compound & symmetry & functional & principal component of the electric field gradient at the lanthanum site [×10²¹ V/m²] & (V$_{xx}$ − V$_{yy}$)/V$_{zz}$ at the La site & magnitude of e²qQ/h at the La site [MHz] & highest-frequency La NQR line [MHz] & principal component of the electric field gradient at the magnesium site [×10²¹ V/m²] & (V$_{xx}$ − V$_{yy}$)/V$_{zz}$ at the Mg site \\
\hline
LaMg2GeN & Cmcm & r2SCAN & -11.0 & 0.82 & 54.9 & 10.9 & -2.03 & 0.19 \\